When a tetragonal Zr6C2N(210) slab (space group P42/mnm, #136) is calculated with r²SCAN, the surface energy is 1.94 J/m². When the (01-1) surface of In8W(PF6)7F6 (space group P-1) is calculated with r²SCAN, the surface energy is 0.07 J/m². We ran vdW-DF3-opt2 on a tetragonal PbCa4Te5(110) slab (space group I4/mmm, #139) (9.5 Å thick) (remark: doubtful: it includes the strain energy of another functional's geometry) and found that its surface energy is 0.44 J/m². When a hexagonal Bi2OsSc6(10-10) slab (space group P-62m, #189) is calculated with r²SCAN, the surface energy is 0.93 J/m². We ran r2SCAN+rVV10 on the (111) surface of NbCu3Po4 (space group P-43m) (remark: may be polar) and found that its surface energy is 0.68 J/m². When a tetragonal SnRuCa(100) slab (space group P4/nmm, #129) (13.5 Å thick) is calculated with r2SCAN+rVV10 (remark: doubtful: it includes the strain energy of another functional's geometry), the surface energy is 1.39 J/m². When the (100) surface of Ta2O5 (space group Pbam) (ending in O over Ta) is calculated with r²SCAN, the surface energy is 0.33 J/m². When a triclinic Cr12CdBa17S36(011) slab (space group P1, #1) is calculated with r²SCAN (remark: may be polar), the surface energy is 0.65 J/m². When a trigonal ZrY2O4F2(0001) slab (space group P-3m1, #164) is calculated with r2SCAN+rVV10, the surface energy is 0.59 J/m². We ran r2SCAN+rVV10 on an orthorhombic WNb(010) slab (space group Cmmm, #65) (6.8 Å thick) and found that its surface energy is 3.18 J/m². When a cubic HgPd(001) slab (space group P213, #198) (7.8 Å thick) is calculated with HSE06 (remark: doubtful: it includes the strain energy of another functional's geometry), the surface energy is 0.72 J/m². We ran r²SCAN on a cubic AlRuY2(210) slab (space group Fm-3m, #225) and found that its surface energy is 1.21 J/m². When a tetragonal Al2NiTa(110) slab (space group P4/mmm, #123) (4.0 Å thick) is calculated with r2SCAN+rVV10, the surface energy is 2.19 J/m². We ran r²SCAN on a tetragonal SnZn2SiAs4(100) slab (space group I-4, #82) and found that its surface energy is 0.79 J/m². We ran r2SCAN+rVV10 on a stannite-type CdCu2SiTe4(101) slab (a half-occupied layer of Cd termination above Te) and found that its surface energy is 0.58 J/m². We ran r²SCAN on a hexagonal Ga3InY2O9(10-10) slab (space group P63cm, #185) and found that its surface energy is 1.11 J/m².